Computed values

When Mg₅PdRh₄ [P4/mmm] is calculated with r²SCAN, the g(EF) is 0.39 per eV per atom. When Ca₃IrSn₃ [C2/m] is calculated with r²SCAN, the g(EF) is 0.47 per eV per atom. We ran r²SCAN on BaY2Ag3 [P4/mmm] and found that its g(EF) is 0.72 per eV per atom. When LaIr2Sn2 [P4/nmm] is calculated with r²SCAN, the g(EF) is 0.53 per eV per atom. When P₂TeY₄ [R-3m] is calculated with r2SCAN+rVV10, the g(EF) is 0.41 per eV per atom. When CuTe₂Y₃ [C2/m] is calculated with r2SCAN+rVV10, the g(EF) is 0.78 per eV per atom. We ran r²SCAN on Co₈MnSc₃ [R3m] and found that its g(EF) is 1.06 per eV per atom. When CaO₆Pb₂Pt [Cmmm] is calculated with r²SCAN, the g(EF) is 0.13 per eV per atom. When CuIrRu [P4/nmm] is calculated with r²SCAN, the g(EF) is 0.74 per eV per atom. When MgPtZn [Cmcm] is calculated with r²SCAN, the g(EF) is 0.34 per eV per atom. We ran r2SCAN+rVV10 on RhTe₂Zr [P2₁/c] and found that its g(EF) is 0.69 per eV per atom. We ran r²SCAN on Mg15Hf [P-6m2] and found that its g(EF) is 0.45 per eV per atom. When Mo6Co7 [R-3m] is calculated with r²SCAN, the g(EF) is 0.85 per eV per atom. We ran r²SCAN on N₄TaTi₃ [Pm-3m] and found that its g(EF) is 0.42 per eV per atom. When In₃LaMgRu [Pmma] is calculated with r²SCAN, the g(EF) is 0.50 per eV per atom. We ran r²SCAN on AlBiMg₆ [Amm2] and found that its g(EF) is 0.36 per eV per atom. We ran r²SCAN on Ru₆SbTa₅ [Immm] and found that its g(EF) is 0.61 per eV per atom. We ran r²SCAN on Ni₂Pt₃Rh₃ [Pmmm] and found that its g(EF) is 1.03 per eV per atom. When Ca₂Ga₄GePd₃ [P-4m2] is calculated with r²SCAN, the g(EF) is 0.42 per eV per atom. We ran r²SCAN on Ga₂MgRh₃ [P6/mmm] and found that its g(EF) is 0.58 per eV per atom. We ran r²SCAN on AlPd₅ [P-62m] and found that its g(EF) is 0.68 per eV per atom. We ran r²SCAN on BaPt₉Sr₂ [R-3m] and found that its g(EF) is 0.51 per eV per atom. When tetragonal CeC2 [I4/mmm] is calculated with r²SCAN, the g(EF) is 0.66 per eV per atom. We ran r2SCAN+U on CrTaO5 [Pnma] and found that its g(EF) is 0.16 per eV per atom.